Simulation summary

Calculations on Nb3VAu2 (Pm) with MS-B86bl yield a near-Fermi-level density of states (DOS, window half-width ≈ 0.4 eV) of 0.703 states/eV per atom.
With r2SCAN, we obtain for NbCu2 (Fd-3m) (remark: doubtful: a missing or small moment may come from starting with too little spin, or none) a near-Fermi-level density of states (DOS, window half-width ≈ 0.4 eV) of 1.328 states/eV per atom and a maximum local spin moment of 0.000 μB.
Calculations on Vac_{B}⁰ (site 3 of 4) in GaB4P4Sb (Imm2, #44) (50-atom supercell) with r2SCAN yield a near-Fermi-level density of states (DOS, window half-width ≈ 0.4 eV) of 0.130 states/eV per atom.
Calculations on CeSF (P4/nmm, #129) with r²SCAN-L yield a near-Fermi-level density of states (DOS, window half-width ≈ 0.4 eV) of 1.006 states/eV per atom, a degree of spin polarisation around E_F of 96.86 % and a maximum local spin moment of 0.935 μB.
Calculations on ordered Sn3.5Ge2.5Pb (Cm, #8) with PBEsol yield a near-Fermi-level density of states (DOS, window half-width ≈ 0.4 eV) of 0.125 states/eV per atom.
Calculations on a neutral H interstitial in Ru2CuO6 (P42/mnm) (36-atom cell) with PBEsol yield a near-Fermi-level density of states (DOS, window half-width ≈ 0.4 eV) of 0.586 states/eV per atom.
Calculations on BaBiO3 (Pm-3m, #221) with HSE12 (remark: doubtful: the cells may differ in a second way, such as a distortion that only some of them made, so their differences needn't come from the stated change) yield a near-Fermi-level density of states (DOS, window half-width ≈ 0.4 eV) of 0.120 states/eV per atom.
With r2SCAN, we obtain for Y2Co2SiGe (Imma, #74) a near-Fermi-level density of states (DOS, window half-width ≈ 0.4 eV) of 0.729 states/eV per atom and a highest Gamma-point phonon wavenumber of the calculated cell of 362.9 1/cm.
Calculations on a neutral C interstitial in Ag9In2Bi (P4/mmm) (24-atom cell) with PBEsol yield a near-Fermi-level density of states (DOS, window half-width ≈ 0.4 eV) of 0.275 states/eV per atom.
With r²SCAN+rVV10, we obtain for Cr substituting for Nb in HfNb2AlC2 (P63/mmc) (8.33% Cr) a near-Fermi-level density of states (DOS, window half-width ≈ 0.4 eV) of 0.301 states/eV per atom, a degree of spin polarisation around E_F of 4.11 %, a total spin moment per cell of 2.549 μB and a maximum local spin moment of 2.287 μB.
Calculations on a neutral Mg vacancy in Mg4IrCu3 (P4/mmm) (32-atom cell) with r2SCAN yield a near-Fermi-level density of states (DOS, window half-width ≈ 0.4 eV) of 0.366 states/eV per atom.
Calculations on PuCl3 (P63/m) with mTASK (remark: doubtful) yield a near-Fermi-level density of states (DOS, window half-width ≈ 0.4 eV) of 0.851 states/eV per atom and a degree of spin polarisation around E_F of 100 %.
With PBEsol, we obtain for Cr6FeCoB4 (Amm2, #38) ((001) in-plane biaxial strain of -1.6%) a near-Fermi-level density of states (DOS, window half-width ≈ 0.4 eV) of 0.746 states/eV per atom, a strain energy per atom of 9.444 meV/atom and an average in-plane normal stress (+ tensile, − compressive) of -10.76 GPa.
With r²SCAN+SOC, we obtain for Rh_{Mo} in A15 Mo3Ge (1 of 24 replaced) a near-Fermi-level density of states (DOS, window half-width ≈ 0.4 eV) of 0.534 states/eV per atom.
With HSEsol, we obtain for Ir_{Si} (site 1 of 3) in beta′-Mg9Si5 (1 of 10 replaced) a near-Fermi-level density of states (DOS, window half-width ≈ 0.4 eV) of 0.219 states/eV per atom.
Calculations on O_{N} (site 4 of 6) in HfZr4MoN6 (P3m1, #156) (1 of 24 replaced) with r2SCAN yield a near-Fermi-level density of states (DOS, window half-width ≈ 0.4 eV) of 0.409 states/eV per atom.